DFT results

MgCd2Zn2S5 in R3m by DFT (r2SCAN) => cell volume V (hexagonal axes, 30 atoms) 672.9 Å³, volume per atom 22.43 Å³
CrFe₂Cu in I4/mmm by DFT (PBEsol) (remark: doubtful) => volume of the unit cell (8 atoms) 87.80 Å³, volume per atom 10.98 Å³
Mg₃CdZn₄S₈ in P3m1 by DFT (PBEsol) => volume of the conventional unit cell 337.4 Å³, number of atoms in the cell 16, volume per atom 21.08 Å³
D019 YMg₃ in P6₃/mmc by DFT (r2SCAN) => unit-cell volume (Z = 2) 199.6 Å³, volume per atom 24.95 Å³